Calculated properties

## Ag2InS3 in Cc
r2SCAN results
energy above the hull (EAH): 78 meV per atom
cohesive energy E_c: 3.17 eV atom⁻¹
electronic density of states at the Fermi level N(E_F): 0.57 per eV per atom
unrenormalized Sommerfeld coefficient γ_0: 7.98 mJ/(mol K²)
crystallographic density D_x: 4.93 g/cm³

## Ga5Sn in Immm
r2SCAN results
energy above the hull (EAH): 139 meV per atom
cohesive energy E_c: 2.77 eV atom⁻¹
electronic density of states at the Fermi level N(E_F): 0.46 per eV per atom
unrenormalized Sommerfeld coefficient γ_0: 6.54 mJ/(mol K²)
crystallographic density D_x: 6.44 g/cm³
formation energy with SOC: 0.140 eV atom⁻¹

## Y4RuPd3 in P4/mmm
r2SCAN results
energy above the hull (EAH): 15 meV per atom
cohesive energy E_c: 5.16 eV atom⁻¹
electronic density of states at the Fermi level N(E_F): 0.43 per eV per atom
unrenormalized Sommerfeld coefficient γ_0: 8.08 mJ/(mol K²)
crystallographic density D_x: 7.71 g/cm³

## BaRh4P2 in P42/mnm
r2SCAN results
energy above the hull (EAH): 177 meV per atom
cohesive energy E_c: 5.04 eV atom⁻¹
electronic density of states at the Fermi level N(E_F): 0.56 per eV per atom
unrenormalized Sommerfeld coefficient γ_0: 9.24 mJ/(mol K²)
crystallographic density D_x: 8.87 g/cm³